Simulation summary

Compound  Space group  System  Functional  Empty surface states below conduction bottom [eV]  Tensile surface stress averaged over directions [N/m]
CrSbSe₃(100) slab  Pnma  Sb-terminated, with Se, Se, Cr and 2 Se beneath  r2SCAN+rVV10  0.48  0.5
O₆PdSrW(112̄2) slab  P312  terminated by a half-occupied layer of O, with O, a half-occupied layer of O and SrPdW beneath  r2SCAN meta-GGA  1.12  0.4